* ordered Sn0.375Ge0.375Si0.25 [R3m]: PET-OMAD-S (machine-learned potential) mean atomic volume 26.1 Å³/atom
* VS [P6_3/mmc]: HSE06 HSE06 maximum zone-center phonon frequency without the non-analytical term correction 350 1/cm, maximum IR mode intensity calculated with HSE06 174 km/mol per formula unit, total IR intensity per unit volume (HSE06) 10.61 km/mol per Å³, relative contribution of the most intense peak to the total infrared intensity at the HSE06 level 51 %
* Ag2HgSnS4 [I-42m]: HSE06 + SOC intrinsic σ/τ at 600 K 0.00040 ×10¹⁸ per Ω m s, intrinsic σ/τ at 900 K 0.018 ×10¹⁸ per Ω m s
* TaCu2 [Fd-3m], -0.8% biaxial strain in the (110) plane: r2SCAN mean atomic volume 13.4 Å³/atom
* Nb2NiPd [P4/mmm]: r2SCAN volume-normalised absorption cross-section of a small spherical particle in water over 400–700 nm 14 μm²/μm³, volume-normalised absorption cross-section of a small spherical particle in water over 700–1350 nm 3.7 μm²/μm³
* Fe3Pt on a ZnO (0001) substrate: r²SCAN with HSE06 band edges (remark: this method failed its lab check) ΦBn 0.14 eV, ΦBp 2.36 eV
* K2Cu2US4 [C2/m]: r2SCAN highest spin moment in any atom-centred sphere 1.94 μ_B
* ErCu4Al8 [I4/mmm], dilute Pd solute: r2SCAN (remark: it replaces Cu; with a chemical potential of -0.63 eV for the replaced atom) solution enthalpy referenced to the pure solute element -2.21 eV
* Nb4C2SbP [P-6m2]: r2SCAN perceptual lightness L* 79, colour parameter a* -4, yellowness (b*) 4, CIELAB chroma 6
* CsK2Sn2Cl7 [Imm2]: r²SCAN + SOC energy separation of the spin-split valence bands 4 meV, conduction-electron spin splitting 75 meV, SOC-induced spin-splitting parameter α (conduction band) 1.3 eV Å
* ordered GeSe0.75S0.25(001) surface [P-1], outermost layer Ge, subsurface Ge and 2 Se: r²SCAN+rVV10 cleavage energy per unit area 31.4 meV/Å², tensile surface stress τ averaged over in-plane directions 0.0 N/m
* ordered GaAs0.875P0.125 [F-43m], holes in the valence band: HSE06 + SOC thermoelectric power at 300 K and a carrier density of 1e+18 cm⁻³ 433 μV/K, thermoelectric power at 300 K and a carrier density of 1e+19 cm⁻³ 242 μV/K, thermoelectric power at 300 K and a carrier density of 1e+20 cm⁻³ 97 μV/K, thermoelectric power at 300 K and a carrier density of 1e+21 cm⁻³ 39 μV/K
* BaZn2AgSi [I4mm]: PBEsol lowest Γ-point phonon frequency excluding acoustic modes (imaginary reported as negative) 80.77 1/cm, phonon resistivity ρph perpendicular to c at T = 300 K 24.70 uOhm cm, c-axis electron-phonon resistivity at 300 K 23.75 uOhm cm, λep 0.517, mean free path le of conduction electrons at 300 K 6.437 nm
* Y2CrS4 [Pca2_1]: HSE06 calculated energy gap 1.32 eV
* ordered Hf0.5Ti0.5O2 [P2/c], Hf-site Cr (CrHf): HSE06 (remark: further charges may be stable) (2+/+) thermodynamic transition level above the valence band edge 0.76 eV, (2+/+) thermodynamic transition level below the conduction band edge 4.07 eV, (+/0) thermodynamic transition level above the valence band edge 1.06 eV, (+/0) thermodynamic transition level below the conduction band edge 3.77 eV, (0/−) thermodynamic transition level above the valence band edge 1.46 eV, (0/−) thermodynamic transition level below the conduction band edge 3.37 eV
* Sn3Se4 [C2/m]: HSE06 N(E) within ~0.2 eV of EF 0.317 states/eV per atom